DFT results

| Formula | Symmetry | System | Method | Result | experiment |
|---|---|---|---|---|---|
| TiIrGe | P-6m2 | - | r2SCAN+SOC | formation energy per atom -0.7 eV/atom | - |
| Sr4CoFeO8 | Cmmm | - | r2SCAN+U | C11 212 GPa; C12 79.1 GPa; C13 58.9 GPa; C22 235 GPa; C23 79.1 GPa; C33 214 GPa | - |
| C11H16N2O3 | P-1 | - | r2SCAN+rVV10 | average C Bader charge 0.47 e; average H Bader charge 0.07 e; average O Bader charge -1.22 e; average N Bader charge -1.32 e | - |
| Pt2MnAl | I4/mmm | - | r2SCAN | net magnetic moment μ 0.0 Bohr magnetons per atom | - |
| RbCdInI4Br2 | C2 | (001) biaxial strain, ε = +0.75% | HSE06 | longest center-to-vertex distance in the I coordination polyhedron 3.013 Å; out-of-plane strain normal to (001) -0.928 % | - |
| AmZnSbO | P4/nmm | - | r2SCAN | saturation magnetization 0.86 T; DOS spin polarization at E_F 76 % | - |
| HfTiCSb | P-6m2 | - | PBEsol+DMFT | largest long-lived d-shell local moment in the paramagnetic state 0.094 μ_B; max. instantaneous d moment 1.580 μ_B; mass enhancement factor 1.075 | - |
| CsLuTe2 | R-3m | - | HSE06 | effective mass of electrons 0.41 m₀ | - |
| ScCu2Ag | Fm-3m | - | r2SCAN | C11 120 GPa; C12 109 GPa; C44 62.3 GPa | - |
| SrAg2InGe | Imm2 | - | r2SCAN | average Sr Bader charge 1.42 e; average Ag Bader charge -0.43 e; average In Bader charge 0.18 e; average Ge Bader charge -0.74 e | - |
| AlGaNP | P1 | - | r2SCAN | longest center-to-vertex distance in the P coordination polyhedron 2.357 Å | - |
| V5InC2 | Immm | - | PET-OMat-S (machine-learned potential) | formation energy per atom -0.3 eV/atom | - |
| Y3Mg3CuSn2 | P-62m | - | r2SCAN | wavelength of the reflectance dip 560 nm; reflectance R(λ_dip) 51 % | - |
| La3Zn4Ga4 | Immm | - | r2SCAN | shear modulus G 43 GPa; Young's modulus of elasticity 108 GPa | - |
| ScPd4Pt | Cmmm | - | r2SCAN | spectral extent of optical hyperbolicity 0.00 eV; average imaginary part of the interband relative permittivity (800–2500 nm) 44 | - |
| cotunnite-type SrH2 | Pnma | - | r2SCAN0 | formation energy per atom -0.7 eV/atom | formation enthalpy = -180 kJ/mol (orthorhombic) |
| KInH2F4 | I422 | - | vdW-DF2 | minimum optical phonon frequency ω_min at the Γ point (imaginary modes negative) 70.15 cm-1 | - |
| Na2BaSi2O6 | P21 | negative charge carriers (e⁻) | r2SCAN + spin-orbit coupling | (PF/τ)_max (300 K) 2.8 ×10¹⁰ W/(m K² s); (PF/τ)_max (600 K) 7.8 ×10¹⁰ W/(m K² s); (PF/τ)_max (900 K) 13 ×10¹⁰ W/(m K² s) | - |
| ZrNi4Ru | F-43m | - | r2SCAN | volume-normalised absorption cross-section of a small spherical particle in water over 400–700 nm 12 μm²/μm³; volume-normalised absorption cross-section of a small spherical particle in water over 700–1350 nm 3.5 μm²/μm³ | - |
| Hf2TiC3 | P-3m1 | - | r2SCAN | incompressibility 247 GPa | - |
| YbFeGe | C2/m | - | r2SCAN | theoretical bandgap 0.0 eV | - |
| Hf2Zr2N3 | C2/m | - | r2SCAN | shear modulus G 117 GPa; Young's modulus of elasticity 299 GPa | - |
| HoCoC | P42/mmc | at p = 2.5 GPa | r2SCAN | net magnetic moment μ 1.6 Bohr magnetons per atom | - |
| CrB (chromium monoboride) | Cmcm | - | revTPSS | spin moment of chromium 0.00 μ_B | - |
| Mg2In4Ga | P1 | - | r2SCAN | nearest-neighbour bond length d(In–Ga) 3.03 Å; nearest-neighbour bond length d(Mg–In) 3.05 Å; nearest-neighbour bond length d(Mg–Ga) 3.08 Å | - |
| Na4SnTe4 | P212121 | - | r2SCAN+rVV10 | electron effective mass along b 0.76 m₀; electron effective mass along the a axis 1.1 m₀; electron effective mass along the c axis 1.3 m₀ | - |
| BaAgF4 | I4/mcm | - | r2SCAN | net magnetic moment μ 0.0 Bohr magnetons per atom | - |
| Ag2HgGeTeSe3 | P1 | - | r2SCAN+rVV10 | incompressibility 37 GPa | - |
| Mn2CrTaO6 | R3 | - | r2SCAN+U | formation energy per atom -2.5 eV/atom | - |
| HfZr2IrAu2In3 | Amm2 | - | r2SCAN | plasma frequency 2.46 eV; RMS Fermi velocity 3.19 ×10⁵ m/s; bulk resistivity × electron mean free path 27.6 ×10⁻¹⁶ Ω m²; minimum plasma frequency 1.50 eV; maximum plasma energy ħω_p 3.67 eV; figure of merit ρλ along the optimal transport axis 12.1 ×10⁻¹⁶ Ω m² | - |
| Y3PdAl3Si2 | P-62m | - | r2SCAN | electric field gradient (EFG) V_zz at yttrium nuclei -1.43 ×10²¹ V/m²; Y quadrupolar asymmetry parameter η_Q 0.36; electric field gradient (EFG) V_zz at palladium nuclei 0.52 ×10²¹ V/m²; Pd quadrupolar asymmetry parameter η_Q 0.00; Pd quadrupolar coupling constant C_Q (absolute value) 8.37 MHz; highest NQR transition frequency for Pd 2.51 MHz | - |
| 1:2 ordered perovskite barium magnesium niobate | - | titanium replacing niobium (TiNb) | r2SCAN with HSE06 band edges | (-/0) thermodynamic transition level above the valence band edge 0.98 eV; (-/0) thermodynamic transition level below the conduction band edge 3.29 eV | - |